r²SCAN+U gives orthorhombic La2PuO6 (space group Immm, orthorhombic) a Bader partial charge averaged over La sites of 2.17 e, a Bader partial charge averaged over Pu sites of 2.69 e and a Bader partial charge averaged over O sites of -1.17 e.